| crystal | space group | method | result |
|---|---|---|---|
| Zn2WO4 | C2/c | DFT (r2SCAN) | conventional cell volume (Z = 4) 374.1 Å³ |
| ScIn3Cr2O12 | Amm2 | DFT (r2SCAN) | conventional cell volume 438.4 Å³; number of atoms in the cell 36 |
| Mg₂VO₂(BO₃) | Pbam, No. 55 | r2SCAN+U | conventional cell volume 341.6 Å³; number of atoms in the cell 36 |
| Rh2Co3 | Fmmm | DFT-PBEsol | conventional cell volume (Z = 4) 242.5 Å³; volume per atom 12.12 Å³ |